Calculated properties

r2SCAN predicts that a (221) slab of Ag$_{4}$SiO$_{4}$ (silver orthosilicate) (P4$_{2}$/n) has a surface energy of 0.6 J/m².

r2SCAN gives the (100) surface of Sc6In2N (Fm-3m) a surface energy of 1.3 J/m².

r2SCAN predicts that the (13-44) surface of LiSbS2 (R-3) (ending in 0.333333 Li (out of LiSbS2) over Li0.666667SbS2 (out of LiSbS2) and LiSbS2, from the bulk band edges) has a surface ionization energy of 5.3 eV.

r2SCAN gives a neutral Cu vacancy in HfCuGe (I4/mmm) (Cu-rich) a defect formation energy of 1.2 eV.